We ran DFT (r2SCAN) on La3TeO3 (R-3) and found that its cell volume V (hexagonal axes) is 991.8 Å³ and its number of formula units Z is 6.
We ran PET-OMAD-S (machine-learned potential) on intermetallic CuIr (P4/mmm) and found that its unit cell volume (2 atoms) is 25.71 Å³.
When HfSbH (P-6m2) is calculated with DFT (r2SCAN), the unit cell volume (Z = 1) is 47.88 Å³.
We ran DFT-PBE on cerium silicide (CeSi5) (Immm) and found that its volume of the unit cell is 210.6 Å³, its number of atoms in the cell is 12 and its volume per atom is 17.55 Å³.
When In3Sc2N5 (R-3m) is calculated with PET-OMAD-S+D3(BJ) (machine-learned potential), the conventional cell volume (hexagonal axes) is 351.0 Å³ and the number of formula units Z is 3.
When aluminum molybdenum oxide (Al2Mo3O12) (P21/c) is calculated with RPBE, the unit cell volume is 2221 Å³ and the number of atoms in the cell is 136.
We ran DFT-PBEsol on Mg7In (Fm-3m) and found that its unit cell volume is 720.7 Å³, its number of formula units Z is 4 and its volume per atom is 22.52 Å³.
We ran DFT (r2SCAN) on Lu5In3 (P63/mcm) and found that its unit-cell volume (16 atoms) is 429.3 Å³.
We ran DFT-PBEsol on Ni3N (R-3c) and found that its unit cell volume (hexagonal axes, Z = 6) is 229.2 Å³.
We ran N12 on CaZnSi (C2/m) and found that its unit-cell volume is 222.0 Å³ and its number of formula units Z is 4.
When GeSSe (P3m1) is calculated with DFT (LDA), the unit cell volume is 60.09 Å³ and the number of formula units Z is 1.
We ran vdW-DF3-opt1 on magnesium zinc sulfide (MgZn3S4) (Pm) and found that its unit cell volume is 160.8 Å³ and its number of formula units Z is 1.
When Ge2Se3S (Fmm2) is calculated with PET-OMAD-S (machine-learned potential), the unit cell volume is 496.4 Å³ and the number of formula units Z is 4.
When Sc2S3 (Fddd) is calculated with DFT (r2SCAN), the unit-cell volume (80 atoms) is 1713 Å³.
We ran r²SCAN+U+rVV10 on Cs2KMn2Cl7 (I4/mmm) and found that its cell volume (Z = 2) is 684.0 Å³.
We ran PET-OMat-S (machine-learned potential) on lutetium manganese antimonide (LuMn2Sb2) (P-3m1) and found that its unit cell volume is 119.4 Å³ and its number of atoms in the cell is 5.
We ran DFT (r2SCAN) on PbY2HfTa2O12 (P2/c) and found that its unit cell volume is 456.1 Å³, its number of formula units Z is 2 and its volume per atom is 12.67 Å³.
We ran r²SCAN+rVV10 on NiPS3 (C2/m) and found that its cell volume V (20 atoms) is 369.2 Å³.
We ran r²SCANh on mercury cadmium zinc antimonide (HgCd2ZnSb4) (P21) and found that its cell volume is 450.1 Å³ and its number of formula units Z is 2.
When strontium zinc oxide (SrZn4O5) (C2/m) is calculated with DFT (r2SCAN), the unit cell volume is 229.5 Å³, the number of formula units Z is 2 and the volume per atom is 11.47 Å³.
When titanium nitride (Ti4N3) (I4/mmm) is calculated with PET-MAD-S 1.6 (machine-learned potential), the unit-cell volume (Z = 2) is 150.0 Å³.
We ran revPBE on potassium silver vanadium sulfide (K2AgVS4) (Fddd) and found that its unit cell volume (Z = 8) is 1877 Å³.
We ran DFT (r2SCAN) on scandium ruthenium phosphide (ScRu2P2) (I4/mmm) and found that its unit cell volume (Z = 2) is 146.7 Å³ and its volume per atom is 14.67 Å³.
We ran DFT (r2SCAN) on tantalum gallium germanide (Ta5GaGe2) (I4/mcm) and found that its volume of the conventional unit cell is 527.4 Å³ and its number of atoms in the cell is 32.
We ran HSE06+D3 on ytterbium bromide (YbBr2) (P-3m1) and found that its volume of the unit cell is 97.30 Å³ and its number of formula units Z is 1.
We ran r²SCAN+rVV10 on ilmenite-type NiTiO3 (remark: not the ground state) and found that its conventional cell volume (hexagonal axes, 30 atoms) is 297.6 Å³.
When Ca6GeO8 (Fm-3m) is calculated with DFT (r2SCAN), the unit cell volume is 830.4 Å³ and the number of formula units Z is 4.
We ran hybrid DFT (HSE06) on Ba2Sr2CaTi5O15 (Pm) and found that its conventional cell volume is 305.8 Å³, its number of atoms in the cell is 25 and its volume per atom is 12.23 Å³.
When O3-NaCoO2 (R-3m) is calculated with PET-OMat-S (machine-learned potential), the unit cell volume (hexagonal axes) is 115.4 Å³ and the number of formula units Z is 3.
When intermetallic Ti2IrRh5 (I4/mmm) is calculated with BEEF-vdW, the conventional cell volume (Z = 2) is 231.2 Å³.
We ran DFT (r2SCAN) on intermetallic WRu2Li (Fm-3m) and found that its cell volume (Z = 4) is 216.2 Å³ and its volume per atom is 13.51 Å³.
We ran SevenNet-0 (machine-learned potential) on Pd5Ni (C2/m) and found that its unit cell volume is 177.3 Å³, its number of atoms in the cell is 12 and its volume per atom is 14.77 Å³.